According to strained cells' stresses (r2SCAN+rVV10), Se₅S (space group No. 5) (temperature: 600, bands: hse06, carriers: holes, doping: 19) has a longitudinal modulus used as AMSET input of 34 GPa.

At the strained cells' stresses (r2SCAN+rVV10) level, BaSiAs₂ (space group No. 122) (temperature: 600, bands: hse06, carriers: holes, doping: 19) shows a longitudinal modulus used as AMSET input of 88 GPa.

At the strained cells' stresses (r2SCAN) level, SrCaSn (space group Pnma) shows a longitudinal modulus used as AMSET input of 61 GPa.

At the strained cells' stresses (r2SCAN) level, CuNbW2Te6 (space group Cmc21) (temperature: 600, bands: hse06, carriers: holes, doping: 19) shows a longitudinal modulus used as AMSET input of 103 GPa.

According to strained cells' stresses (r2SCAN), ScIn3S6 (space group I41/amd) (temperature: 900, bands: hse06, carriers: holes, doping: 19) has a longitudinal modulus used as AMSET input of 89 GPa.

According to strained cells' stresses (r2SCAN+rVV10), ScInTe3 (space group Cmc21) has a longitudinal modulus used as AMSET input of 46 GPa.

At the strained cells' stresses (r2SCAN+rVV10) level, AgAuAs2Te2 (space group C2) shows a longitudinal modulus used as AMSET input of 58 GPa.

At the strained cells' stresses (r2SCAN+rVV10) level, cadmium antimonide (CdSb₂) (space group No. 98) (temperature: 600, bands: hse06, carriers: holes, doping: 19) shows a longitudinal modulus used as AMSET input of 57 GPa.

According to strained cells' stresses (r2SCAN+rVV10), hafnium diselenide (HfSe₂) (space group No. 164) has a longitudinal modulus used as AMSET input of 68 GPa.

According to strained cells' stresses (r2SCAN+rVV10), MgZnS2 (space group P-4m2) has a longitudinal modulus used as AMSET input of 105 GPa.

At the strained cells' stresses (r2SCAN+rVV10) level, zirconium tin selenide (ZrSn₂Se₄) (space group No. 55) (temperature: 900, bands: hse06, carriers: electrons, doping: 19) shows a longitudinal modulus used as AMSET input of 37 GPa.

According to strained cells' stresses (r2SCAN), chalcopyrite MgSiAs2 (space group I-42d) has a longitudinal modulus used as AMSET input of 109 GPa.